Simulation summary

compound  symmetry  theory  electron effective mass [mₑ]
TiP2S6  No. 43  r2SCAN+rVV10  4.50